Computed values

Calculations on Ga6ScLa (P4/mmm) with r2SCAN yield a small-sphere absorption in water over the 400–700 nm range of 11 μm²/μm³ and a small-sphere absorption in water over the 700–1350 nm range of 3.4 μm²/μm³. With r2SCAN, we obtain for AlRu3Zr2 (P4/mmm) a small-sphere absorption in water over the 400–700 nm range of 9.1 μm²/μm³ and a small-sphere absorption in water over the 700–1350 nm range of 5.9 μm²/μm³. With r2SCAN, we obtain for Ag4As (I4/m) a small-sphere absorption in water over the 400–700 nm range of 18 μm²/μm³ and a small-sphere absorption in water over the 700–1350 nm range of 4.7 μm²/μm³. Calculations on AlGa8 (P-1) with r2SCAN yield a small-sphere absorption in water over the 400–700 nm range of 3.7 μm²/μm³ and a small-sphere absorption in water over the 700–1350 nm range of 1.2 μm²/μm³. Calculations on Rh2Ni2AsP (P4mm) with r2SCAN yield a small-sphere absorption in water over the 400–700 nm range of 12 μm²/μm³ and a small-sphere absorption in water over the 700–1350 nm range of 3.7 μm²/μm³. With r2SCAN, we obtain for ScGaSn (Cmcm) a small-sphere absorption in water over the 400–700 nm range of 15 μm²/μm³ and a small-sphere absorption in water over the 700–1350 nm range of 4.3 μm²/μm³. Calculations on CuPtSr2 (P2_1/m) with r2SCAN yield a small-sphere absorption in water over the 400–700 nm range of 23 μm²/μm³ and a small-sphere absorption in water over the 700–1350 nm range of 9.3 μm²/μm³. With r2SCAN, we obtain for Pd4Si (P4/nbm) a small-sphere absorption in water over the 400–700 nm range of 21 μm²/μm³ and a small-sphere absorption in water over the 700–1350 nm range of 4.7 μm²/μm³. Calculations on Pt3Ba2Si5 (Ibam) with r2SCAN yield a small-sphere absorption in water over the 400–700 nm range of 19 μm²/μm³ and a small-sphere absorption in water over the 700–1350 nm range of 6.8 μm²/μm³. With r2SCAN, we obtain for Ba2Hg3Pd7O14 (C2/m) a small-sphere absorption in water over the 400–700 nm range of 9.8 μm²/μm³ and a small-sphere absorption in water over the 700–1350 nm range of 2.6 μm²/μm³. Calculations on Pd5Sb2 (C2/m) with r2SCAN yield a small-sphere absorption in water over the 400–700 nm range of 22 μm²/μm³ and a small-sphere absorption in water over the 700–1350 nm range of 5.9 μm²/μm³. With r2SCAN, we obtain for Pd6BaSi4 (P-6m2) a small-sphere absorption in water over the 400–700 nm range of 20 μm²/μm³ and a small-sphere absorption in water over the 700–1350 nm range of 5.7 μm²/μm³. With r2SCAN, we obtain for PdAs3 (Im-3) a small-sphere absorption in water over the 400–700 nm range of 14 μm²/μm³ and a small-sphere absorption in water over the 700–1350 nm range of 5.1 μm²/μm³. Calculations on Al2Pd3Sr (Cmcm) with r2SCAN yield a small-sphere absorption in water over the 400–700 nm range of 27 μm²/μm³ and a small-sphere absorption in water over the 700–1350 nm range of 3.9 μm²/μm³. With r2SCAN, we obtain for CoWB (P2_1/m) a small-sphere absorption in water over the 400–700 nm range of 9.8 μm²/μm³ and a small-sphere absorption in water over the 700–1350 nm range of 3.0 μm²/μm³. With r2SCAN, we obtain for Ta2NbPt3 (Pmma) a small-sphere absorption in water over the 400–700 nm range of 13 μm²/μm³ and a small-sphere absorption in water over the 700–1350 nm range of 3.8 μm²/μm³. With r2SCAN, we obtain for Ga2Sr3Ge4 (C2/m) a small-sphere absorption in water over the 400–700 nm range of 9.7 μm²/μm³ and a small-sphere absorption in water over the 700–1350 nm range of 9.2 μm²/μm³. With r2SCAN, we obtain for SnInRh3Se2 (R-3m) a small-sphere absorption in water over the 400–700 nm range of 14 μm²/μm³ and a small-sphere absorption in water over the 700–1350 nm range of 3.8 μm²/μm³. Calculations on Al4InNi5 (P4/mmm) with r2SCAN yield a small-sphere absorption in water over the 400–700 nm range of 19 μm²/μm³ and a small-sphere absorption in water over the 700–1350 nm range of 10 μm²/μm³. With r2SCAN, we obtain for NiTbBC (P4/nmm) a small-sphere absorption in water over the 400–700 nm range of 17 μm²/μm³ and a small-sphere absorption in water over the 700–1350 nm range of 6.1 μm²/μm³. Calculations on Ga2Ni6Sm3 (Im-3m) with r2SCAN yield a small-sphere absorption in water over the 400–700 nm range of 18 μm²/μm³ and a small-sphere absorption in water over the 700–1350 nm range of 3.6 μm²/μm³. Calculations on TlYLi2 (Fm-3m) with r2SCAN yield a small-sphere absorption in water over the 400–700 nm range of 11 μm²/μm³ and a small-sphere absorption in water over the 700–1350 nm range of 5.0 μm²/μm³. With r2SCAN, we obtain for TaNiRhPt (I-4m2) a small-sphere absorption in water over the 400–700 nm range of 7.9 μm²/μm³ and a small-sphere absorption in water over the 700–1350 nm range of 5.0 μm²/μm³. With r2SCAN, we obtain for AuPd9Ca3B2 (P-3m1) a small-sphere absorption in water over the 400–700 nm range of 20 μm²/μm³ and a small-sphere absorption in water over the 700–1350 nm range of 4.7 μm²/μm³. With r2SCAN, we obtain for BiGa2Pd8 (C2/m) a small-sphere absorption in water over the 400–700 nm range of 20 μm²/μm³ and a small-sphere absorption in water over the 700–1350 nm range of 5.1 μm²/μm³. Calculations on GaAgSr3 (Cmcm) with r²SCAN+rVV10 yield a small-sphere absorption in water over the 400–700 nm range of 39 μm²/μm³ and a small-sphere absorption in water over the 700–1350 nm range of 7.6 μm²/μm³. Calculations on BaSrAuSi3 (Fmmm) with r2SCAN yield a small-sphere absorption in water over the 400–700 nm range of 11 μm²/μm³ and a small-sphere absorption in water over the 700–1350 nm range of 5.6 μm²/μm³. With r2SCAN, we obtain for Cu4RhY (F-43m) a small-sphere absorption in water over the 400–700 nm range of 19 μm²/μm³ and a small-sphere absorption in water over the 700–1350 nm range of 3.9 μm²/μm³. Calculations on LaTeS (P4/nmm) with r²SCAN+rVV10 yield a small-sphere absorption in water over the 400–700 nm range of 25 μm²/μm³ and a small-sphere absorption in water over the 700–1350 nm range of 6.2 μm²/μm³. With r2SCAN, we obtain for Cu3PO4 (P-43m) a small-sphere absorption in water over the 400–700 nm range of 5.6 μm²/μm³ and a small-sphere absorption in water over the 700–1350 nm range of 2.7 μm²/μm³. With r2SCAN, we obtain for Ti2InB2 (Cmmm) a small-sphere absorption in water over the 400–700 nm range of 13 μm²/μm³ and a small-sphere absorption in water over the 700–1350 nm range of 5.2 μm²/μm³. With r2SCAN, we obtain for SnRh12Ti3 (P4/mmm) a small-sphere absorption in water over the 400–700 nm range of 7.6 μm²/μm³ and a small-sphere absorption in water over the 700–1350 nm range of 2.8 μm²/μm³.